Computed values

We ran r2SCAN on Ir2CoSi (Cmcm) and found that its Drude plasma frequency is 4.71 eV, its r.m.s. Fermi speed is 4.61 ×10⁵ m/s, its ρλ is 11.4 ×10⁻¹⁶ Ω m², its minimum unscreened plasma frequency is 3.13 eV, its largest principal value of ω_p is 6.03 eV and its resistivity scaling figure of merit ρλ for the best axis is 6.59 ×10⁻¹⁶ Ω m².
We ran r2SCAN on La3Mg2Rh3 (P63/mcm) and found that its Drude plasma frequency is 3.11 eV, its r.m.s. Fermi speed is 3.83 ×10⁵ m/s, its ρλ is 21.1 ×10⁻¹⁶ Ω m², its minimum unscreened plasma frequency is 2.70 eV, its largest principal value of ω_p is 3.79 eV and its resistivity scaling figure of merit ρλ for the best axis is 15.1 ×10⁻¹⁶ Ω m².
We ran r2SCAN on Ba2Zn3Ga2 (C2/m) and found that its Drude plasma frequency is 2.95 eV, its r.m.s. Fermi speed is 3.70 ×10⁵ m/s, its ρλ is 24.2 ×10⁻¹⁶ Ω m², its minimum unscreened plasma frequency is 1.51 eV, its largest principal value of ω_p is 4.32 eV and its resistivity scaling figure of merit ρλ for the best axis is 12.7 ×10⁻¹⁶ Ω m².
We ran r2SCAN on ScIrPtZn (Pmmm) and found that its Drude plasma frequency is 4.10 eV, its r.m.s. Fermi speed is 7.46 ×10⁵ m/s, its ρλ is 23.1 ×10⁻¹⁶ Ω m², its minimum unscreened plasma frequency is 3.87 eV, its largest principal value of ω_p is 4.30 eV and its resistivity scaling figure of merit ρλ for the best axis is 20.9 ×10⁻¹⁶ Ω m².